Computed values

| formula | symmetry | theory | interband ε2 (3 eV) | interband ε2 (5 eV) |
|---|---|---|---|---|
| orthorhombic Ca3Rh4Ge4 | Immm, #71 | DFT-r2SCAN | 8.6 | 4.7 |